DFT results

According to DFT (PBE), Na4HgP2 [R-3m] has a volume of the unit cell (hexagonal axes, Z = 3) of 562.6 Å³.
At the MACE-MPA-0 (machine-learned potential) level, ZnInNO [Pca21] shows a unit-cell volume (16 atoms) of 228.4 Å³.
According to DFT (PBEsol), CdS [R3m] has a volume of the unit cell (hexagonal axes, Z = 15) of 741.2 Å³ and a volume per atom of 24.71 Å³.
At the HSE06 hybrid DFT level, TaIrCu3Ni [R3m] shows a cell volume V (hexagonal axes, Z = 3) of 224.4 Å³.
At the r2SCAN meta-GGA level, ScNi2Ge2 [P4/nmm] shows a cell volume V of 147.6 Å³ and a number of atoms in the cell of 10.
According to DFT (PBEsol), CuNiSn4 [R-3m] has a unit cell volume (hexagonal axes, Z = 3) of 373.3 Å³.
According to DFT (PBEsol), In2PAs [P-4m2] has a cell volume of 106.5 Å³, a number of formula units Z of 1 and a volume per atom of 26.62 Å³.
At the r²SCANh level, RbSb [P212121] shows a conventional cell volume (16 atoms) of 691.0 Å³.
According to r2SCAN meta-GGA, AuIn5 [C2/m] has a unit cell volume of 301.4 Å³ and a number of atoms in the cell of 12.
At the vdW-DF level, Hg5Se4Te [R3m] shows a unit cell volume (hexagonal axes) of 1014 Å³ and a number of formula units Z of 3.
At the r2SCAN meta-GGA level, Y6NiCu2 [Immm] shows a cell volume (Z = 4) of 887.0 Å³ and a volume per atom of 24.64 Å³.
According to DFT-LDA, Sn2HgO2Cl2 [C2/m] (remark: doubtful: it relaxed to a cell whose proportions differ from the given one's by over 8%) has a cell volume (14 atoms) of 274.2 Å³.
At the optB88-vdW level, Y2SbTe [R3m] shows a conventional cell volume (hexagonal axes, 12 atoms) of 361.9 Å³.
At the DFT (PBEsol) level, Al2PSb [R3m] shows a unit cell volume (hexagonal axes) of 295.6 Å³, a number of formula units Z of 3 and a volume per atom of 24.63 Å³.
According to DFT (PBEsol), La3Pt3Ge [P-1] (remark: doubtful: it relaxed to a cell whose proportions differ from the given one's by over 8%) has a volume of the unit cell (14 atoms) of 323.5 Å³.
According to SevenNet-l3i5 (machine-learned potential), HfNbCN [P21/m] has a cell volume V of 93.66 Å³ and a number of formula units Z of 2.